[PET-OMAD-S (machine-learned potential)] MgSc2In (Cmcm): conventional cell volume (Z = 4) = 348.8 Å³
[r²SCAN] orthorhombic AuNi₂Sn₂ (No. 51): conventional cell volume = 166.5 Å³, number of formula units Z = 2
[GGA-PBEsol] monoclinic Hf₃ZrO₂ (No. 12): conventional cell volume = 361.8 Å³, number of formula units Z = 4
[r²SCAN] Ba2Cu2In (Immm): conventional cell volume (Z = 2) = 282.0 Å³
[r²SCAN] tetragonal Na₂AgNbS₄ (No. 121): conventional cell volume (Z = 2) = 344.3 Å³
[r²SCAN] tetragonal Ga₄Sn (No. 139): conventional cell volume = 203.9 Å³, number of formula units Z = 2, volume per atom = 20.39 Å³
[GGA-PBEsol] rhombohedral Ta₆Al₇ (No. 166): conventional cell volume (hexagonal axes, 39 atoms) = 621.9 Å³
[r²SCAN] cubic KBaHgBi (No. 216): conventional cell volume (Z = 4) = 594.8 Å³, volume per atom = 37.18 Å³
[r²SCAN] monoclinic GdPtF₇ (No. 14): conventional cell volume (Z = 4) = 519.5 Å³
[r²SCAN] triclinic Au₆AlSi (No. 2): conventional cell volume (Z = 2) = 290.1 Å³
[CHGNet 0.3.0 (machine-learned potential)] Cu2In (C2/c): conventional cell volume = 182.9 Å³, number of atoms in the cell = 12
[r²SCAN] monoclinic Na₂Li₃AuS₃ (No. 12): conventional cell volume (Z = 4) = 681.1 Å³, volume per atom = 18.92 Å³
[GGA-PBEsol] hexagonal TaNb₂P₃ (No. 187): conventional cell volume (Z = 1) = 93.28 Å³
[HSE] monoclinic Zr₂Nb₂Si₃ (No. 12): conventional cell volume = 249.6 Å³, number of atoms in the cell = 14
[r2SCAN+SOC] Au2ZnSiS2Te2 (C2): conventional cell volume (Z = 2) = 423.5 Å³
[r²SCAN] rhombohedral HfSi₅N₈ (No. 166): conventional cell volume (hexagonal axes) = 384.9 Å³, number of formula units Z = 3
[vdW-DF-cx] hexagonal Mg₃Ir₂RhGa₃ (No. 189): conventional cell volume (Z = 1) = 141.3 Å³, volume per atom = 15.70 Å³
[PET-OMat-S (machine-learned potential)] Hf3Co2Cu (P4/mmm): conventional cell volume (6 atoms) = 96.48 Å³
[GGA-PBEsol] chalcopyrite CdSnSb₂: conventional cell volume = 548.4 Å³, number of atoms in the cell = 16
[vdW-DF] monoclinic Ca₂AgAuO₄ (No. 12): conventional cell volume = 236.0 Å³, number of atoms in the cell = 16
[PET-OMat-S (machine-learned potential)] cubic Laves phase LaAl2 (Fd-3m): conventional cell volume (24 atoms) = 542.0 Å³
[OFR2] NbCuIn2 (P4/mmm): conventional cell volume = 70.59 Å³, number of atoms in the cell = 4, volume per atom = 17.65 Å³
[HSE] monoclinic CaHBO₃ (No. 4): conventional cell volume (Z = 2) = 130.7 Å³
[r²SCAN] monoclinic CsRbH₄N₂ (No. 6): conventional cell volume = 133.1 Å³, number of formula units Z = 1
[r2SCAN0] monoclinic KH₂PO₃S (No. 8): conventional cell volume = 228.0 Å³, number of formula units Z = 2
[r²SCAN] PbBiVO5 (P-1): conventional cell volume = 256.4 Å³, number of atoms in the cell = 16
[r2SCAN+U] CuCoV4O12 (P1): conventional cell volume (18 atoms) = 236.9 Å³
[MACE-MPA-0 (machine-learned potential)] ScLiIn2 (P4/mmm) (remark: doubtful: it relaxed to a cell whose proportions differ from the given one's by over 8%): conventional cell volume (Z = 1) = 86.85 Å³
[r²SCAN] orthorhombic RuAl₃Ge₂ (No. 60): conventional cell volume = 391.2 Å³, number of formula units Z = 4
[rVV10] CoTeCl (C2/m): conventional cell volume = 263.5 Å³, number of atoms in the cell = 12
[PET-OMat-S (machine-learned potential)] Cd5SnS4Te2 (P3m1): conventional cell volume (Z = 1) = 369.3 Å³, volume per atom = 30.78 Å³
[PET-OMat-S (machine-learned potential)] trigonal AgCuIn (No. 156): conventional cell volume (Z = 1) = 52.53 Å³